Simulation summary

- Tl2NbBr2Cl4 in C2/m: r2SCAN+rVV10 mean spins with what they induce (Nb) 1 μB
- In4VCl6 in P4/mnc: r2SCAN+U+rVV10 mean spins with what they induce (V) 3 μB
- gadolinium oxyselenide in P6_3/mmc: r2SCAN mean spins with what they induce (Gd) 7 μB
- Mg1 Ru2 Sn1 in Fm-3m: r2SCAN mean spins with what they induce (Ru) 0.25 μB
- Gd1 P2 Rb2 S7 in C2: r2SCAN+rVV10 mean spins with what they induce (Gd) 7 μB
- Cr2 Cu1 Fe1 O7 in P1: r2SCAN mean spins with what they induce (Cu) 0.75 μB, mean spins with what they induce (Fe) 4.59 μB
- RbLuCoO3 in Cmcm: r2SCAN+U mean spins with what they induce (Co) 3 μB
- Cs2 F6 K1 Ni1 in I4/mmm: r2SCAN+U mean spins with what they induce (Ni) 1 μB